AlWFe2 (Fm-3m) was studied in DFT (r2SCAN), where its Fe 3d orbital occupancy per atom equals 6.9, its occupied Fe 3d band centre relative to EF equals -2.48 eV, its W 5d orbital occupancy per atom equals 5.0, its occupied W 5d band centre relative to EF equals -3.38 eV, its Al 3p orbital occupancy per atom equals 2.6 and its occupied Al 3p band centre relative to EF equals -4.04 eV.
AlNi15Sb4 (P4/mmm) was studied in DFT (r2SCAN), where its Ni 3d orbital occupancy per atom equals 8.9, its occupied Ni 3d band centre relative to EF equals -2.06 eV, its Al 3p orbital occupancy per atom equals 2.4, its occupied Al 3p band centre relative to EF equals -4.30 eV, its Sb 5s orbital occupancy per atom equals 1.6 and its occupied Sb 5s band centre relative to EF equals -11.13 eV.
In2Rb2Sb2O (C2/m) was studied in r2SCAN+rVV10, where its Rb 4p orbital occupancy per atom equals 6.0, its centroid of the occupied Rb 4p PDOS (E_VBM = 0) equals -11.50 eV, its In 5s orbital occupancy per atom equals 1.0, its centroid of the occupied In 5s PDOS (E_VBM = 0) equals -5.42 eV, its In 5p orbital occupancy per atom equals 1.6 and its centroid of the occupied In 5p PDOS (E_VBM = 0) equals -3.72 eV.
Within r2SCAN+rVV10, NiBa4I3 (P2/c) is found to have a Ba 5p orbital occupancy per atom of 6.0, a centroid of the occupied Ba 5p PDOS (E_VBM = 0) of -14.44 eV, a Ni 3d orbital occupancy per atom of 9.1, a centroid of the occupied Ni 3d PDOS (E_VBM = 0) of -1.37 eV, an I 5p orbital occupancy per atom of 5.7 and a centroid of the occupied I 5p PDOS (E_VBM = 0) of -5.09 eV.
Within r2SCAN+U, Cs2U3H4P6O20 (C2/m) is found to have a H 1s orbital occupancy per atom of 1.1, a centroid of the occupied H 1s PDOS (E_VBM = 0) of -5.60 eV, a P 3p orbital occupancy per atom of 1.3, a centroid of the occupied P 3p PDOS (E_VBM = 0) of -6.75 eV, an O 2p orbital occupancy per atom of 4.9 and a centroid of the occupied O 2p PDOS (E_VBM = 0) of -4.16 eV.
Within DFT (r2SCAN), AgCsP2O6 (P21/c) is found to have a Cs 5p orbital occupancy per atom of 6.0, a centroid of the occupied Cs 5p PDOS (E_VBM = 0) of -6.80 eV, an Ag 4d orbital occupancy per atom of 9.9, a centroid of the occupied Ag 4d PDOS (E_VBM = 0) of -1.07 eV, a P 3p orbital occupancy per atom of 1.1 and a centroid of the occupied P 3p PDOS (E_VBM = 0) of -6.57 eV.
Ti2Bi2Sr2OF2 (I4/mmm) was studied in DFT (r2SCAN), where its Bi 6s orbital occupancy per atom equals 1.8, its occupied Bi 6s band centre relative to EF equals -11.23 eV, its Bi 6p orbital occupancy per atom equals 4.2, its occupied Bi 6p band centre relative to EF equals -2.59 eV, its Ti 3d orbital occupancy per atom equals 2.7 and its occupied Ti 3d band centre relative to EF equals -2.39 eV.
SrNa2I4 (Imma) was studied in r2SCAN+rVV10, where its I 5p orbital occupancy per atom equals 5.7 and its centroid of the occupied I 5p PDOS (E_VBM = 0) equals -0.94 eV.
Au8Si (I4/mmm) was studied in DFT (r2SCAN), where its Au 5d orbital occupancy per atom equals 9.7, its occupied Au 5d band centre relative to EF equals -4.49 eV, its Si 3p orbital occupancy per atom equals 2.9 and its occupied Si 3p band centre relative to EF equals -4.36 eV.
Within DFT (r2SCAN), Rb2CdPuO6 (Fm-3m) is found to have a Pu 5f orbital occupancy per atom of 4.8, an occupied Pu 5f band centre relative to EF of -1.93 eV, an O 2p orbital occupancy per atom of 4.7 and an occupied O 2p band centre relative to EF of -2.02 eV.
Within r2SCAN+rVV10, C36H26N8 (P-1) is found to have a C 2p orbital occupancy per atom of 2.7, a centroid of the occupied C 2p PDOS (E_VBM = 0) of -4.89 eV, a H 1s orbital occupancy per atom of 0.7, a centroid of the occupied H 1s PDOS (E_VBM = 0) of -5.63 eV, a N 2p orbital occupancy per atom of 3.5 and a centroid of the occupied N 2p PDOS (E_VBM = 0) of -4.33 eV.
CrMn2Se4 (P1) was studied in DFT (r2SCAN), where its Cr 3d orbital occupancy per atom equals 4.8, its occupied Cr 3d band centre relative to EF equals -2.26 eV, its Mn 3d orbital occupancy per atom equals 5.4, its occupied Mn 3d band centre relative to EF equals -3.48 eV, its Se 4p orbital occupancy per atom equals 4.6 and its occupied Se 4p band centre relative to EF equals -3.28 eV.
Within DFT (r2SCAN), Ag5Ni2La4 (P2/m) is found to have a La 5d orbital occupancy per atom of 2.3, an occupied La 5d band centre relative to EF of -2.11 eV, a La 4f orbital occupancy per atom of 0.2, an occupied La 4f band centre relative to EF of -1.91 eV, a Ni 3d orbital occupancy per atom of 8.9 and an occupied Ni 3d band centre relative to EF of -1.86 eV.
C2H3CuN4 (P21/c) was studied in r2SCAN+rVV10, where its H 1s orbital occupancy per atom equals 0.5 and its centroid of the occupied H 1s PDOS (E_VBM = 0) equals -8.41 eV.
Within r2SCAN+U, Sr2BiFeO6 (I4/m) is found to have an O 2p orbital occupancy per atom of 5.2 and a centroid of the occupied O 2p PDOS (E_VBM = 0) of -2.45 eV.
Within DFT (r2SCAN), Sn3Ti12Sb (Pmmm) is found to have a Ti 3d orbital occupancy per atom of 3.0, an occupied Ti 3d band centre relative to EF of -1.41 eV, a Sn 5s orbital occupancy per atom of 1.3, an occupied Sn 5s band centre relative to EF of -8.40 eV, a Sn 5p orbital occupancy per atom of 3.4 and an occupied Sn 5p band centre relative to EF of -3.10 eV.
Within DFT (r2SCAN), PdNi3CaB (P6/mmm) is found to have a Ni 3d orbital occupancy per atom of 8.9, an occupied Ni 3d band centre relative to EF of -1.84 eV, a Pd 4d orbital occupancy per atom of 9.5, an occupied Pd 4d band centre relative to EF of -2.79 eV, a B 2p orbital occupancy per atom of 2.8 and an occupied B 2p band centre relative to EF of -4.27 eV.
Within DFT (r2SCAN), AlCuPtBa (R3m) is found to have a Ba 5p orbital occupancy per atom of 6.0, an occupied Ba 5p band centre relative to EF of -13.97 eV, a Pt 5d orbital occupancy per atom of 9.2, an occupied Pt 5d band centre relative to EF of -3.51 eV, a Cu 3d orbital occupancy per atom of 9.8 and an occupied Cu 3d band centre relative to EF of -3.06 eV.
Li4Pt2AlGe (P-4m2) was studied in DFT (r2SCAN), where its Ge 4p orbital occupancy per atom equals 3.3 and its occupied Ge 4p band centre relative to EF equals -3.42 eV.
Within DFT (r2SCAN), HfZrAs (Pnma) is found to have a Hf 5d orbital occupancy per atom of 3.2, an occupied Hf 5d band centre relative to EF of -1.90 eV, a Zr 4d orbital occupancy per atom of 3.1, an occupied Zr 4d band centre relative to EF of -1.84 eV, an As 4s orbital occupancy per atom of 1.4 and an occupied As 4s band centre relative to EF of -11.89 eV.
Within DFT (r2SCAN), SnAu6Mg2 (C2/m) is found to have an Au 5d orbital occupancy per atom of 9.8, an occupied Au 5d band centre relative to EF of -4.79 eV, a Sn 5s orbital occupancy per atom of 1.7, an occupied Sn 5s band centre relative to EF of -7.67 eV, a Sn 5p orbital occupancy per atom of 3.3 and an occupied Sn 5p band centre relative to EF of -3.97 eV.
Within DFT (r2SCAN), In4Mg2Ca3 (C2/m) is found to have an In 5s orbital occupancy per atom of 1.4, an occupied In 5s band centre relative to EF of -5.73 eV, an In 5p orbital occupancy per atom of 3.0 and an occupied In 5p band centre relative to EF of -2.11 eV.
Within DFT (r2SCAN), Ti2Zr3Ge3 (P63/mcm) is found to have a Zr 4d orbital occupancy per atom of 3.1, an occupied Zr 4d band centre relative to EF of -1.99 eV, a Ti 3d orbital occupancy per atom of 2.9, an occupied Ti 3d band centre relative to EF of -1.46 eV, a Ge 4s orbital occupancy per atom of 1.3 and an occupied Ge 4s band centre relative to EF of -9.07 eV.
Within r2SCAN+U, CoZnRb2F6 (Fm-3m) is found to have a F 2p orbital occupancy per atom of 5.8 and a centroid of the occupied F 2p PDOS (E_VBM = 0) of -3.26 eV.
Rh2Zr3Si3 (Cmcm) was studied in DFT (r2SCAN), where its Zr 4d orbital occupancy per atom equals 3.1, its occupied Zr 4d band centre relative to EF equals -2.15 eV, its Rh 4d orbital occupancy per atom equals 8.3, its occupied Rh 4d band centre relative to EF equals -3.23 eV, its Si 3p orbital occupancy per atom equals 2.9 and its occupied Si 3p band centre relative to EF equals -3.49 eV.
Co12HoB6 (R-3m) was studied in DFT (r2SCAN), where its Ho 5d orbital occupancy per atom equals 2.0, its occupied Ho 5d band centre relative to EF equals -3.04 eV, its Co 3d orbital occupancy per atom equals 7.8, its occupied Co 3d band centre relative to EF equals -2.34 eV, its B 2p orbital occupancy per atom equals 2.7 and its occupied B 2p band centre relative to EF equals -4.45 eV.
KSn4P3O12 (R3c) was studied in DFT (r2SCAN), where its P 3p orbital occupancy per atom equals 1.1, its centroid of the occupied P 3p PDOS (E_VBM = 0) equals -5.61 eV, its O 2p orbital occupancy per atom equals 5.0 and its centroid of the occupied O 2p PDOS (E_VBM = 0) equals -3.43 eV.
Ba6P3ICl2 (C2/m) was studied in r2SCAN+rVV10, where its Cl 3p orbital occupancy per atom equals 5.8 and its centroid of the occupied Cl 3p PDOS (E_VBM = 0) equals -4.40 eV.
MnAgKCl4 (P21/m) was studied in r2SCAN+U+rVV10, where its Cl 3p orbital occupancy per atom equals 5.6 and its centroid of the occupied Cl 3p PDOS (E_VBM = 0) equals -2.33 eV.
Ti2CrIr2AgAl2 (P-4m2) was studied in DFT (r2SCAN), where its Ag 4d orbital occupancy per atom equals 9.7, its occupied Ag 4d band centre relative to EF equals -6.14 eV, its Al 3p orbital occupancy per atom equals 2.5 and its occupied Al 3p band centre relative to EF equals -3.92 eV.
Within r2SCAN+U, Sr2LaMoO6 (P21/c) is found to have an O 2p orbital occupancy per atom of 5.0 and a centroid of the occupied O 2p PDOS (E_VBM = 0) of -3.21 eV.
Sc3AsO7 (C2221) was studied in DFT (r2SCAN), where its O 2p orbital occupancy per atom equals 5.0 and its centroid of the occupied O 2p PDOS (E_VBM = 0) equals -2.56 eV.